We ran r2SCAN+rVV10 with HSE06 band edges on the cubic SrS(100)/tetragonal Ba2ZrO4(001) interface and found that its valence band step from Ba2ZrO4 to SrS is 1.38 eV and its conduction band step from Ba2ZrO4 to SrS is 0.191 eV.
We ran r2SCAN on the (110) surface of CaB4 (space group P4/mbm) and found that its surface energy per unit area is 2.20 J m-2.
When Al4CoEu2Ge2 (space group I4/mmm, no. 139) is calculated with r2SCAN, the Eu-site V_zz is 4.87 ×10²¹ V/m², the EFG asymmetry parameter η at the Eu site is 0.00, the absolute value of eQV_zz/h at the europium nucleus is 106 MHz, the Eu NQR frequency ν_NQR (highest line) is 31.9 MHz, the Co-site V_zz is -0.43 ×10²¹ V/m² and the EFG asymmetry parameter η at the Co site is 0.00.
We ran r2SCAN+rVV10 on the cubic CsBr(110)/orthorhombic SrN6(011) interface and found that its ideal work of separation (W_sep) is 0.455 J m-2, its shortest film–substrate distance is 3.11 Å and its interface dipole barrier is -1.30 eV.
When InPbCaCl5 (space group C2/c, no. 15) is calculated with r2SCAN+rVV10, the Ca-site V_zz is 2.20 ×10²¹ V/m², the EFG asymmetry parameter η at the Ca site is 0.38, the absolute value of eQV_zz/h at the calcium nucleus is 2.17 MHz, the Ca NQR frequency ν_NQR (highest line) is 0.459 MHz, the Pb-site V_zz is 7.58 ×10²¹ V/m² and the EFG asymmetry parameter η at the Pb site is 0.08.
When NbNi3 (space group Pmmn) (-0.8% biaxial strain in the (010) plane) is calculated with PBEsol, the lowest zone-center optical phonon frequency (negative if imaginary) is 149.7 cm^-1.
We ran r2SCAN on Fe3LaGe2 (space group P63/mmc, no. 194) and found that its d ln μ/d ln V of the magnetic moment μ is 0.83 and its K is 101 GPa.
We ran r2SCAN on YGeF7 (space group P21, no. 4) and found that its mean on-site force constant Φ_ii of Y is 256 N/m, its mean on-site force constant Φ_ii of Ge is 600 N/m and its mean on-site force constant Φ_ii of F is 153 N/m.